Simulation summary

Task: estimate the r²SCAN result for the (100) surface of TiCr2 in Fd-3m (ending in 2 Cr over Ti).
Answer: electron work function 3.77 eV

Task: estimate the r²SCAN result for In1 S4 Sb1 in #74 (T = 300 K).
Answer: frequency below which phonons contribute 50% of κL in 100 nm grains 50 cm-1 and frequency below which phonons contribute 90% of κL in 100 nm grains 155 cm-1